Calculated properties

According to r²SCAN+U+rVV10, NaMnCl4 (C2/c, No. 15) has a layer spacing in the crystal of 5.64 Å and a shortest contact between layers of 3.49 Å.